Computed values

Formula; Symmetry; System; Theory; Cu solution enthalpy [eV]; E_sol(Cu) at the solubility limit [eV]; V(cell with one Cu solute) − V(pristine cell) [Å³]; Solution enthalpy difference (at saturation minus from the element) [eV]
hexagonal Hf2TaWC4; P6_3/mmc; isolated Cu solute atom; PBEsol; 2.69; 2.69; 9.3; 0.00